Computed values

## Hf₂RuRh in Fm-3m, #225
r2SCAN meta-GGA results
hull distance: 54 meV atom⁻¹
cohesive energy E_c: 6.97 eV per atom
density of states at the Fermi level: 0.74 per eV per atom
γ_bare: 7.00 mJ/(mol K²)
mass per unit volume: 13.69 g/cm^3
formation energy E_f calculated with spin–orbit coupling (SOC): -0.859 eV per atom

## SrIr₂Zn₅ in Immm, #71
r2SCAN meta-GGA results
hull distance: 76 meV atom⁻¹
cohesive energy E_c: 3.20 eV per atom
density of states at the Fermi level: 0.35 per eV per atom
γ_bare: 6.64 mJ/(mol K²)
mass per unit volume: 8.67 g/cm^3
formation energy E_f calculated with spin–orbit coupling (SOC): -0.264 eV per atom

## La₂CoNi₃Si₄ in P-4m2, #115
r2SCAN meta-GGA results
hull distance: 0.0 meV atom⁻¹
cohesive energy E_c: 5.27 eV per atom
density of states at the Fermi level: 0.56 per eV per atom
γ_bare: 13.1 mJ/(mol K²)
mass per unit volume: 6.37 g/cm^3

## Pd₉Zn₂Bi in P4/mmm, #123
r2SCAN meta-GGA results
hull distance: 44 meV atom⁻¹
cohesive energy E_c: 3.80 eV per atom
density of states at the Fermi level: 0.80 per eV per atom
γ_bare: 22.6 mJ/(mol K²)
mass per unit volume: 11.63 g/cm^3
formation energy E_f calculated with spin–orbit coupling (SOC): -0.273 eV per atom

## Ta₄In in C2/m, #12
r2SCAN meta-GGA results
hull distance: 53 meV atom⁻¹
cohesive energy E_c: 6.80 eV per atom
density of states at the Fermi level: 0.88 per eV per atom
γ_bare: 10.35 mJ/(mol K²)
mass per unit volume: 14.92 g/cm^3
formation energy E_f calculated with spin–orbit coupling (SOC): 0.041 eV per atom

## Y₂RhPd in P4/mmm, #123
r2SCAN meta-GGA results
hull distance: 14 meV atom⁻¹
cohesive energy E_c: 5.33 eV per atom
density of states at the Fermi level: 0.59 per eV per atom
γ_bare: 5.60 mJ/(mol K²)
mass per unit volume: 7.77 g/cm^3

## YbCr₄Al₈ in I4/mmm, #139
r2SCAN meta-GGA results
hull distance: 5 meV atom⁻¹
cohesive energy E_c: 3.72 eV per atom
density of states at the Fermi level: 0.38 per eV per atom
γ_bare: 11.6 mJ/(mol K²)
mass per unit volume: 4.69 g/cm^3
formation energy E_f calculated with spin–orbit coupling (SOC): -0.282 eV per atom

## YNi₅Sn₂ in Immm, #71
r2SCAN meta-GGA results
hull distance: 132 meV atom⁻¹
cohesive energy E_c: 4.45 eV per atom
density of states at the Fermi level: 0.81 per eV per atom
γ_bare: 15.28 mJ/(mol K²)
mass per unit volume: 8.13 g/cm^3
formation energy E_f calculated with spin–orbit coupling (SOC): -0.215 eV per atom

## Y₄RhSb in P2₁/m, #11
r2SCAN meta-GGA results
hull distance: 78 meV atom⁻¹
cohesive energy E_c: 4.84 eV per atom
density of states at the Fermi level: 0.80 per eV per atom
γ_bare: 11.28 mJ/(mol K²)
mass per unit volume: 5.88 g/cm^3
formation energy E_f calculated with spin–orbit coupling (SOC): -0.761 eV per atom

## Ru₆ZnSi₅ in Immm, #71
r2SCAN meta-GGA results
hull distance: 0.0 meV atom⁻¹
cohesive energy E_c: 5.81 eV per atom
density of states at the Fermi level: 0.21 per eV per atom
γ_bare: 6.0 mJ/(mol K²)
mass per unit volume: 9.04 g/cm^3

## TaRu₆Al₅ in Cmmm, #65
r2SCAN meta-GGA results
hull distance: 0.0 meV atom⁻¹
cohesive energy E_c: 6.07 eV per atom
density of states at the Fermi level: 0.67 per eV per atom
γ_bare: 19.1 mJ/(mol K²)
mass per unit volume: 9.32 g/cm^3
formation energy E_f calculated with spin–orbit coupling (SOC): -0.760 eV per atom

## Ca₄PtCu in C2/c, #15
r2SCAN meta-GGA results
hull distance: 73 meV atom⁻¹
cohesive energy E_c: 3.38 eV per atom
density of states at the Fermi level: 0.53 per eV per atom
γ_bare: 7.44 mJ/(mol K²)
mass per unit volume: 4.03 g/cm^3
formation energy E_f calculated with spin–orbit coupling (SOC): -0.379 eV per atom